Formula, Space group, Method, Volume of the unit cell [Å³], Number of formula units Z
Li2Ag, P6/mmm, r2SCAN+rVV10, 47.70, 1